{"formula": "Li2PbPdCl8", "sg": "P-1, No. 2", "xc": "r²SCAN+rVV10", "mean Bader charge (Li) [e]": 0.91, "mean Bader charge (Pb) [e]": 1.37, "mean Bader charge (Pd) [e]": 1.04, "mean Bader charge (Cl) [e]": -0.53}
{"formula": "Ag3TiF9", "sg": "Cc", "xc": "DFT (r2SCAN)", "mean Bader charge (Ag) [e]": 1.15, "mean Bader charge (Ti) [e]": 2.54, "mean Bader charge (F) [e]": -0.67}
{"formula": "Sc3In2Se6", "sg": "C2/m, No. 12", "xc": "r²SCAN+rVV10", "mean Bader charge (Sc) [e]": 1.77, "mean Bader charge (In) [e]": 0.83, "mean Bader charge (Se) [e]": -1.16}
{"formula": "Rb3ClF2", "sg": "Immm", "xc": "r²SCAN+rVV10", "mean Bader charge (Rb) [e]": 0.87, "mean Bader charge (Cl) [e]": -0.85, "mean Bader charge (F) [e]": -0.88}
{"formula": "half-Heusler UPtSn", "xc": "DFT (r2SCAN)", "mean Bader charge (U) [e]": 1.66, "mean Bader charge (Pt) [e]": -1.61, "mean Bader charge (Sn) [e]": -0.04}
{"formula": "Nb2V3Ni", "sg": "P6_3/mmc, No. 194", "xc": "DFT (r2SCAN)", "mean Bader charge (Nb) [e]": 0.56, "mean Bader charge (V) [e]": 0.09, "mean Bader charge (Ni) [e]": -1.37}
{"formula": "C8H5ClN4", "sg": "P-1, No. 2", "xc": "r²SCAN+rVV10", "mean Bader charge (C) [e]": 0.59, "mean Bader charge (H) [e]": 0.11, "mean Bader charge (N) [e]": -1.27, "mean Bader charge (Cl) [e]": -0.20}
{"formula": "Ag2CuNpO6", "sg": "C2/m, No. 12", "xc": "r²SCAN+U", "mean Bader charge (Ag) [e]": 0.82, "mean Bader charge (Cu) [e]": 1.24, "mean Bader charge (Np) [e]": 2.90, "mean Bader charge (O) [e]": -0.96}